Crystal; Symmetry; System; Theory; Remark; Result; lab value
orthorhombic CaZn₂O₃; Pmn2₁, no. 31; -; r²SCAN; -; "density 4.76 g/cm³; energy above competing phases 52 meV/atom; cohesive energy 4.37 eV/atom"; -
monoclinic Hg₂ZnTe₃; Cc, no. 9; -; r2SCAN+rVV10; -; "density 7.28 g/cm³; energy above competing phases 5 meV/atom; cohesive energy 2.06 eV/atom"; -
tetragonal Hf₃Si₂; P4/mbm, no. 127; -; r²SCAN; -; "density 10.96 g/cm³; energy above competing phases -21 meV/atom; cohesive energy 6.53 eV/atom; states at Fermi level 0.64 per eV per atom"; density = 10.92 g/cm³ (U3Si2 type)
amorphous 39.7Ta₂O₅-29BaO-13Ga₂O₃-18.3GeO₂ (mol%); -; -; r2SCAN+rVV10; a learned potential made the glass; density 6.53 g/cm³; -
rhombohedral Mg₂CdSn₂S₅; R3m, no. 160; -; r²SCAN; -; "density 4.431 g/cm³; mean distance to the nearest neighbour 2.731 Å; lattice constant a 3.873 Å; lattice constant c 48.36 Å; mean distance from the Mg site to its 6 nearest neighbours 2.661 Å"; -
amorphous 88.3HfO₂-11.7Ta₂O₅ (mol%); -; -; r2SCAN+rVV10; a learned potential made the glass; density 8.93 g/cm³; -
triclinic TlCu₇In₈S₁₆; P1, no. 1; treated as non-magnetic; r2SCANh; -; density 4.91 g/cm³; -
Li7Cu; Pmmm; -; r²SCAN; -; "density 1.285 g/cm³; mean distance to the nearest neighbour 2.764 Å; lattice constant a 3.345 Å; lattice constant b 6.370 Å; lattice constant c 6.799 Å; shortest distance from Cu to another atom 2.652 Å"; -
amorphous Si₀.₉₄Y₀.₀₆O₁.₀₉N₀.₅₈₇; -; -; a learned potential; -; "density 2.759 g/cm³; number density 77.473 atoms/nm³; mean coordination of the cations 4.129"; -
amorphous Sb₄₃Ge₁₄Se₂₆Te₁₇; -; -; r2SCAN+rVV10; a learned potential made the glass; "density 5.604 g/cm³; Young's modulus 26.800 GPa; mean coordination 2.807; mean bond length 2.731 Å; formation energy -0.029 eV/atom"; -
tetragonal TbNbRu₂; P4/mmm, no. 123; -; r²SCAN; -; "density 10.69 g/cm³; energy above competing phases -54 meV/atom; states at Fermi level 0.46 per eV per atom"; -
tetragonal bismuth tantalate; I4₁/a, no. 88; -; HSE; -; "density 9.406 g/cm³; mean distance to the nearest neighbour 1.964 Å; lattice constant a 5.320 Å; lattice constant c 11.33 Å; mean distance from the Ta site to its 4 nearest neighbours 1.870 Å"; BiTaO4 (phase not stated): density = 9.149 g/cm³ (from XRD lattice parameters)
trigonal Cu₄Sn₃As; P3m1, no. 156; -; r2SCAN+rVV10; -; "density 7.95 g/cm³; cohesive energy 3.72 eV/atom; states at Fermi level 0.332 per eV per atom"; -
trigonal Al₂TeO₆; P3̄1m, no. 162; -; r²SCAN; -; "density 5.53 g/cm³; energy above competing phases 90 meV/atom; cohesive energy 5.23 eV/atom"; -
tetragonal TaNb₂Sn; P4/nmm, no. 129; -; r2SCAN+rVV10; -; "density 10.66 g/cm³; energy above competing phases 197 meV/atom; cohesive energy 6.35 eV/atom; states at Fermi level 0.86 per eV per atom"; -
Ca2Er3Te6; C2/m; -; r2SCAN+rVV10; -; "density 6.37 g/cm³; energy above competing phases 5 meV/atom; states at Fermi level 0.26 per eV per atom"; -